Cd$_6$PAs$_3$ (space group R$\bar{3}$m)
functional: SevenNet-0 (machine-learned potential)
volume of the unit cell (hexagonal axes, 30 atoms): 793.8 Å³
volume per atom: 26.46 Å³

InGaAl₂P₃As (space group Cm)
functional: DFT-r2SCAN
cell volume: 355.4 Å³
number of atoms in the cell: 16
volume per atom: 22.21 Å³

In$_2$AlGaSb$_4$ (space group Pm)
functional: DFT-PBEsol
unit cell volume: 253.4 Å³
number of formula units Z: 1

Bi2O2Se (space group I4/mmm)
functional: N12
cell volume: 183.0 Å³
number of atoms in the cell: 10
volume per atom: 18.30 Å³

tetragonal BaMoO$_4$
functional: DFT-HSE06
cell volume V: 404.1 Å³
number of formula units Z: 4
volume per atom: 16.84 Å³

HgAu$_2$S$_2$ (space group P4$_1$)
functional: r2SCAN+rVV10
volume of the unit cell: 462.0 Å³
number of formula units Z: 4
volume per atom: 23.10 Å³

IrNiAs (space group P4/nmm)
functional: DFT-PBEsol
unit cell volume: 78.85 Å³
number of formula units Z: 2

SrCa$_2$F$_6$ (space group P$\bar{3}$1m)
functional: DFT-PBEsol
cell volume V: 149.7 Å³
number of atoms in the cell: 9

M'-YTaO4 (space group P2/c)
functional: PET-OMat-S (machine-learned potential)
volume of the conventional unit cell: 151.4 Å³
number of formula units Z: 2

Nb$_2$FeZn (space group P4/mmm)
functional: OFR2
volume of the unit cell: 58.86 Å³
number of atoms in the cell: 4

Rb$_3$K$_3$P$_2$ (space group P3m1)
functional: DFT-r2SCAN
unit cell volume (8 atoms): 300.0 Å³

Li₂IrI₂Br₄ (space group C2/m)
functional: r2SCAN+D3(BJ)
volume of the unit cell (Z = 2): 482.8 Å³

Fe$_2$AlB$_2$ (space group Cmmm)
functional: DFT-r2SCAN
unit cell volume (10 atoms): 90.60 Å³
volume per atom: 9.060 Å³

TiGeO$_4$ (space group Cmmm)
functional: rigid-ion Morse (force field)
unit cell volume (12 atoms): 119.1 Å³

WMoSe$_4$ (space group P$\bar{6}$m2)
functional: DFT (LDA)
unit cell volume: 116.5 Å³
number of atoms in the cell: 6

PbLa2S4 (space group Cc)
functional: r2SCAN+rVV10
cell volume V (Z = 4): 675.1 Å³

hexagonal Li$_3$Sb
functional: PET-MAD-S 1.6 (machine-learned potential)
volume of the unit cell (Z = 2): 157.0 Å³
volume per atom: 19.62 Å³

CoAsS (space group P2$_1$3)
functional: DFT-PBEsol
unit-cell volume (12 atoms): 166.2 Å³
volume per atom: 13.85 Å³

Mg$_3$Ru$_2$Ag (space group P4/mmm)
functional: DFT-PBEsol
volume of the unit cell (6 atoms): 95.38 Å³

BaIrSi$_2$ (space group R$\bar{3}$m)
functional: DFT-r2SCAN
volume of the unit cell (hexagonal axes, 12 atoms): 261.1 Å³

BeCN$_2$ (space group Cm)
functional: r2SCAN+rVV10
cell volume V: 70.96 Å³
number of atoms in the cell: 8
volume per atom: 8.870 Å³

VFeCoSi (space group F-43m)
functional: r2SCAN-L
conventional cell volume: 178.4 Å³
number of formula units Z: 4

Mn$_2$Re$_2$O$_7$ (space group I4$_1$/amd)
functional: PBE+U
unit-cell volume (44 atoms): 532.4 Å³
volume per atom: 12.10 Å³

Mn$_2$N (space group P4$_2$/mnm)
functional: DFT-r2SCAN
unit-cell volume (Z = 2): 68.28 Å³

MgCd$_2$HgSe$_4$ (space group Cm)
functional: DFT-PBEsol
unit cell volume (16 atoms): 446.0 Å³
volume per atom: 27.88 Å³

Cu$_3$In (space group Fm$\bar{3}$m)
functional: PET-MAD-S 1.6 (machine-learned potential)
conventional cell volume: 221.6 Å³
number of formula units Z: 4

CuZnSn$_2$As$_4$ (space group I$\bar{4}$)
functional: r2SCAN+rVV10
cell volume V: 387.4 Å³
number of formula units Z: 2

Mg2SnSiN4 (space group C2)
functional: DFT-r2SCAN
conventional cell volume: 388.7 Å³
number of formula units Z: 4

CdZnTe$_2$ (space group Pmn2$_1$)
functional: MACE-MPA-0 (machine-learned potential)
unit cell volume: 265.3 Å³
number of atoms in the cell: 8

TaNbRuCo$_3$ (space group R3m)
functional: DFT-PBEsol
unit cell volume (hexagonal axes): 234.0 Å³
number of formula units Z: 3
volume per atom: 13.00 Å³

cubic BaTiO3 (space group Pm-3m)
functional: DFT-r2SCAN
unit cell volume: 63.88 Å³
number of atoms in the cell: 5

La$_2$Cr$_2$O$_3$Se$_2$ (space group I4/mmm)
functional: DFT-PBEsol
remark: not the ground state
unit cell volume: 295.0 Å³
number of atoms in the cell: 18